First-principles data

Calculations on La2GeTe (Pmmn) with r2SCAN+rVV10 yield a fraction of incident sunlight absorbed by an opaque specimen of 63 %, a light transmittance τ_v of a 10 nm layer of 42 %, a width of the photon-energy range with hyperbolic dispersion of 0.00 eV and an average interband ε₂ between 800 and 2500 nm of 13.
Calculations on La5Bi4As (I4/mmm) with r2SCAN+rVV10 yield a fraction of incident sunlight absorbed by an opaque specimen of 61 %, a light transmittance τ_v of a 10 nm layer of 38 %, a width of the photon-energy range with hyperbolic dispersion of 0.00 eV and an average interband ε₂ between 800 and 2500 nm of 11.
Calculations on W2N3 (Cm) with r2SCAN meta-GGA yield a fraction of incident sunlight absorbed by an opaque specimen of 59 %, a light transmittance τ_v of a 10 nm layer of 31 %, a width of the photon-energy range with hyperbolic dispersion of 0.00 eV and an average interband ε₂ between 800 and 2500 nm of 4.6.
Calculations on BaCaSi (P-62m) with r2SCAN meta-GGA yield a fraction of incident sunlight absorbed by an opaque specimen of 56 %, a light transmittance τ_v of a 10 nm layer of 29 %, a width of the photon-energy range with hyperbolic dispersion of 0.00 eV and an average interband ε₂ between 800 and 2500 nm of 7.4.
Calculations on ThP2 (Pnma) with r2SCAN meta-GGA yield a fraction of incident sunlight absorbed by an opaque specimen of 54 %, a light transmittance τ_v of a 10 nm layer of 20 %, a width of the photon-energy range with hyperbolic dispersion of 0.00 eV and an average interband ε₂ between 800 and 2500 nm of 11.
With r2SCAN meta-GGA, we obtain for ZrRhP (Pnma) a fraction of incident sunlight absorbed by an opaque specimen of 47 %, a light transmittance τ_v of a 10 nm layer of 20 %, a width of the photon-energy range with hyperbolic dispersion of 0.00 eV and an average interband ε₂ between 800 and 2500 nm of 25.